{"compound": "PdGaAl", "space_group": "I4mm", "method": "r²SCAN", "reflectance (450 nm) [%]": 56, "reflectance (550 nm) [%]": 55, "reflectance (633 nm) [%]": 57, "reflectance (650 nm) [%]": 58}
{"compound": "Ba3O9W2", "space_group": "R-3c, #167", "system": "W 4f7/2 level", "method": "HSE06", "binding energy from the valence band top [eV]": 32.31}
{"compound": "AgNbO6Te", "space_group": "P-31c, #163", "method": "r²SCAN", "nearest neighbours (Te–O) [Å]": 1.93, "nearest neighbours (Nb–O) [Å]": 2.00, "nearest neighbours (Ag–O) [Å]": 2.50}
{"compound": "MgPb2SnTe4", "space_group": "R3m, #160", "method": "PBEsol", "hole mass (harmonic mean over directions) [m_e]": 0.121}
{"compound": "AsMnS", "space_group": "P21/c, #14", "method": "r²SCAN", "quadrupole coupling size (As) [MHz]": 235, "highest NQR line (As) [MHz]": 118, "field gradient Vzz (S) [×10²¹ V/m²]": 10.8, "field gradient's asymmetry (S)": 0.19, "quadrupole coupling size (S) [MHz]": 18.1, "highest NQR line (S) [MHz]": 9.11}
{"compound": "AlInNi2Pt2Ti2", "space_group": "P-4m2, #115", "system": "uniaxially strained by +1% along [001]", "method": "r²SCAN", "lowest optical phonon at the zone centre (negative if imaginary) [cm⁻¹]": 69.17}
{"compound": "AgHf2Pt3", "space_group": "P4mm, #99", "method": "r²SCAN", "volume [Å³ per atom]": 17.4}
{"compound": "Ni7PdSi8", "space_group": "P-1", "method": "r²SCAN", "rms displacement along one axis at 0 K (Ni) [Å]": 0.040, "rms displacement along one axis at 0 K (Pd) [Å]": 0.034, "rms displacement along one axis at 0 K (Si) [Å]": 0.047}
{"compound": "BaLaNiO4", "space_group": "I4mm, #107", "method": "r²SCAN+U", "volume [Å³ per atom]": 13.9}
{"compound": "Mg56Cu23P21 glass", "method": "r²SCAN", "remark": "a learned potential made the glass; the alloy has partly unmixed", "harmonic heat capacity (100 K) [J/(g K)]": 0.390, "harmonic heat capacity (150 K) [J/(g K)]": 0.523, "harmonic heat capacity (200 K) [J/(g K)]": 0.594, "harmonic heat capacity (250 K) [J/(g K)]": 0.633, "harmonic heat capacity (300 K) [J/(g K)]": 0.657, "harmonic heat capacity (400 K) [J/(g K)]": 0.682}
{"compound": "PaPb2Rb2S6", "space_group": "C2/m, #12", "method": "r²SCAN+rVV10", "interband ε2 (3 eV)": 4.1, "interband ε2 (5 eV)": 11}
{"compound": "Ga2Sc2Sn", "space_group": "P4/mbm, #127", "method": "r²SCAN", "nearest neighbours (Ga–Ga) [Å]": 2.44, "nearest neighbours (Ga–Sn) [Å]": 2.75, "nearest neighbours (Sc–Ga) [Å]": 2.87}
{"compound": "AgAu4Pd", "space_group": "C2/m, #12", "method": "r²SCAN", "interband ε2 (3 eV)": 7.6, "interband ε2 (5 eV)": 4.8}
{"compound": "C11H16O2", "space_group": "P21", "method": "r²SCAN+rVV10", "nearest neighbours (H–O) [Å]": 0.98, "nearest neighbours (C–H) [Å]": 1.08, "nearest neighbours (C–C) [Å]": 1.39}
{"compound": "La3RuBi", "space_group": "Pnma", "method": "r²SCAN+rVV10", "field gradient Vzz (Ru) [×10²¹ V/m²]": 11.7, "field gradient's asymmetry (Ru)": 0.66, "quadrupole coupling size (Ru) [MHz]": 130, "highest NQR line (Ru) [MHz]": 36.3, "field gradient Vzz (Bi) [×10²¹ V/m²]": 3.76, "field gradient's asymmetry (Bi)": 0.75}
{"compound": "Pd3SbAs", "space_group": "C2/m", "method": "r²SCAN", "colour CIELAB (L*)": 82, "colour CIELAB (a*)": 1, "colour CIELAB (b*)": 6, "colour CIELAB (C*)": 6}
{"compound": "C20H18O", "space_group": "P-1, #2", "method": "r²SCAN+rVV10", "electron density of states mass [m_e]": 7.2, "effective density of conduction states at 300 K [per cm³]": 4.8e+20, "distance to the next conduction band [eV]": 0.22, "hole mass [m_e]": 7.5, "hole density of states mass [m_e]": 5.2, "effective density of valence states at 300 K [per cm³]": 3e+20}
{"compound": "Ag3FeF8", "space_group": "P1", "system": "(110) surface, ending in 2 F over F and F, from the bulk band edges", "method": "HSE06", "surface ionization energy [eV]": 9.76}
{"compound": "Ba3Ti2O7", "space_group": "Fmm2", "method": "r²SCAN", "remark": "signs depend on the cell's orientation", "electrons' part of the Pockels coefficient (r33) [pm/V]": -1.92, "electrons' part of the Pockels coefficient (r51) [pm/V]": -0.34, "electrons' part of the Pockels coefficient (r13) [pm/V]": -0.33, "electrons' part of the Pockels coefficient (r23) [pm/V]": -0.85, "electrons' part of the Pockels coefficient (r42) [pm/V]": -0.87}
{"compound": "amorphous Si29Ge11Te60", "method": "r²SCAN+rVV10", "remark": "a learned potential made the glass", "density [g/cm³]": 4.467, "Young's modulus [GPa]": 18.956, "mean coordination": 2.793, "mean bond length [Å]": 2.550, "formation energy [eV/atom]": 0.029}
{"compound": "KDP (monobasic potassium phosphate)", "space_group": "I-42d, #122", "method": "r²SCAN", "distance to the next valence band [eV]": 0.00}
{"compound": "tetragonal triuranium silicide", "method": "revPBE+D3", "net moment [μB per atom]": 0.00}
{"compound": "BaCu2Si2O7", "space_group": "Pnma", "system": "at 300 K", "method": "r²SCAN", "lattice thermal conductivity [W/(m K)]": 3.5, "isotopically pure lattice thermal conductivity [W/(m K)]": 3.6, "lattice thermal conductivity in 100 nm grains [W/(m K)]": 2.6, "lattice thermal diffusivity [mm²/s]": 1.6, "isochoric heat capacity [MJ/(m³ K)]": 2.23, "heat capacity weighted anharmonic linewidth percent of frequency": 1.6}
{"compound": "Ti3Sb", "space_group": "Pmmn", "method": "r²SCAN", "field gradient Vzz (Sb) [×10²¹ V/m²]": 3.37, "field gradient's asymmetry (Sb)": 0.16, "quadrupole coupling size (Sb) [MHz]": 44.3, "highest NQR line (Sb) [MHz]": 13.2}